When AlAuOSe (space group P4/nmm, tetragonal) is calculated with rev-vdW-DF2, the cell volume is 127.3 Å³ and the number of atoms in the cell is 8.
We ran PET-OMat-S (machine-learned potential) on Al7ScN8 (space group Cm, monoclinic) and found that its conventional cell volume is 354.4 Å³ and its number of formula units Z is 2.
We ran AM05 on SrNiPtZn2 (space group Cmcm) and found that its unit-cell volume (Z = 4) is 364.0 Å³.
We ran r2SCAN on Zn2KRbF6 (space group Fm-3m, cubic) and found that its unit cell volume is 544.3 Å³ and its number of formula units Z is 4.
When Ca4N2F (space group P4/mmm, tetragonal) is calculated with r2SCAN, the cell volume V (7 atoms) is 122.6 Å³.
When BeS2C2N2 (space group C2, monoclinic) is calculated with r²SCAN+rVV10, the unit cell volume is 205.9 Å³ and the number of formula units Z is 2.
We ran rev-vdW-DF2 on ScGe2SbTe5 (space group P3m1) and found that its unit cell volume is 262.6 Å³ and its number of formula units Z is 1.
We ran PBE on CrSrAs2 (space group P2_1/m, monoclinic) and found that its volume of the conventional unit cell (8 atoms) is 179.6 Å³ and its volume per atom is 22.45 Å³.
We ran PBEsol on Al4Pd2Mn (space group R-3m, rhombohedral) and found that its unit cell volume (hexagonal axes, Z = 3) is 310.6 Å³.
We ran LDA on NbMoCN (space group Pm, monoclinic) and found that its volume of the unit cell is 82.20 Å³, its number of atoms in the cell is 8 and its volume per atom is 10.27 Å³.
We ran PBEsol on MoNb2 (space group I4/mmm, tetragonal) and found that its volume of the unit cell (Z = 2) is 99.93 Å³.
When GaInB2N4 (space group Amm2, orthorhombic) is calculated with PBEsol, the unit cell volume is 147.2 Å³ and the number of formula units Z is 2.